Calculated properties

crystal & space group & system & theory & remark & formation energy with Fermi level at valence band top (charge +1) [eV] & formation energy with Fermi level at valence band top (charge 0) [eV] \\
\hline
BaHf(PO4)2 & C2/m, monoclinic & oxygen vacancy, Wyckoff 4i, x = 0.31, y = 0, z = 0.9, growth conditions giving the defect its lowest formation energy & r2SCAN with HSE06 band edges & further charges may be stable & -1.71 & 1.00 \\